r2SCAN+rVV10 run on FeIn2S4 in I-42m finished: bulk/shear modulus ratio = 2.00, v_l = 3.98 km s⁻¹, transverse sound velocity = 2.18 km s⁻¹, mean acoustic wave velocity = 2.43 km s⁻¹, Θ_D = 251 K, amorphous limit of the lattice thermal conductivity = 0.56 W m⁻¹ K⁻¹
HSE06 + SOC run on orthorhombic ZrMo2O8, holes finished: maximum PF/τ at room temperature = 12 ×10¹⁰ W/(m K² s), maximum PF/τ at 600 K = 15 ×10¹⁰ W/(m K² s), maximum PF/τ at 900 K = 15 ×10¹⁰ W/(m K² s)
r2SCAN+rVV10 run on interface between CoAl(110) and YF3(111) finished: interfacial distance = 1.93 angstrom
HSE06 + SOC run on SrMg2Bi2 in P-3m1, conduction-band electrons finished: max. power factor/τ (Seebeck magnitude ≥ 100 μV/K, T = 300 K) = 16 ×10¹⁰ W/(m K² s)
HSE06 hybrid DFT run on MgPb2SnTe3S in Pm (remark: doubtful: the cell and its end members may not have kept one structure) finished: MgPb2SnTe4–MgPb2SnS4 mixing energy (P2/m endmembers as reference) = 9.217 meV per atom
DFT (PBEsol) run on KLiWO4 in I-4 (remark: doubtful: two programs disagree under PBEsol) finished: effective mass of electrons = 2.09 m₀
r2SCAN meta-GGA run on Ba4MgAu3 in Pmm2 (remark: metallic, and in good metals electrons carry most of the heat) finished: bulk/shear modulus ratio = 2.65, v_l = 2.38 km s⁻¹, transverse sound velocity = 1.19 km s⁻¹, mean acoustic wave velocity = 1.33 km s⁻¹, Θ_D = 120 K, amorphous limit of the lattice thermal conductivity = 0.24 W m⁻¹ K⁻¹
r2SCAN meta-GGA run on ordered GeSe0.75S0.25 in Pmn2_1 finished: VB1–VB2 splitting = 0.00 eV